DFT results

Q: What does DFT (PBE) give for Mn₁₅Ga₃Sb₂ (I4/mmm, no. 139)?
A: The net magnetic moment μ is 0.32 Bohr magnetons per atom.

Q: What does r²SCAN+D4 give for SiCl₂ (R-3, no. 148)?
A: The net magnetic moment μ is 0.00 Bohr magnetons per atom.

Q: What does r²SCAN+rVV10 give for BiSiTe₃ (R-3, no. 148)?
A: The net magnetic moment μ is 0.00 Bohr magnetons per atom.

Task: estimate the r²SCAN+rVV10 result for B₆P (R-3m, no. 166).
Answer: net magnetic moment μ 0.00 Bohr magnetons per atom

Q: What does r2SCAN meta-GGA give for Sc2Pb (P63/mmc)?
A: The net magnetic moment μ is 0.64 Bohr magnetons per atom.

Task: estimate the r2SCAN meta-GGA result for BaSc2Sn2 (I4/mmm).
Answer: net magnetic moment μ 0.00 Bohr magnetons per atom

Q: What does r²SCANh give for TaMoO₄ (P2/c, no. 13)?
A: The net magnetic moment μ is 0.00 Bohr magnetons per atom.

Q: What does r2SCAN meta-GGA give for melilite-type Na₂LiBe₂F₇?
A: The net magnetic moment μ is 0.00 Bohr magnetons per atom.

Q: What does r²SCAN+rVV10 give for BiUO₄ (R-3m, no. 166)?
A: The net magnetic moment μ is 0.17 Bohr magnetons per atom.

Task: estimate the r²SCAN+rVV10 result for NaSnAs (R3m, no. 160).
Answer: net magnetic moment μ 0.00 Bohr magnetons per atom

Task: estimate the r2SCAN meta-GGA result for TiMoAs₂ (P2₁/m, no. 11).
Answer: net magnetic moment μ 0.00 Bohr magnetons per atom

Q: What does DFT (PBE) give for Li₅Y₃Al₂Si₄ (Immm, no. 71)?
A: The net magnetic moment μ is 0.00 Bohr magnetons per atom.

Q: What does r2SCAN meta-GGA give for Th6AlGe2 (I4/mcm)?
A: The net magnetic moment μ is 0.00 Bohr magnetons per atom.

Q: What does r2SCAN meta-GGA give for Nb₁₁Pt₅ (I-42m, no. 121)?
A: The net magnetic moment μ is 0.00 Bohr magnetons per atom.

Task: estimate the r2SCAN meta-GGA result for TiNb3 (Cmcm).
Answer: net magnetic moment μ 0.00 Bohr magnetons per atom

Q: What does r2SCAN meta-GGA give for LaTiTaO₆ (C2, no. 5)?
A: The net magnetic moment μ is 0.00 Bohr magnetons per atom.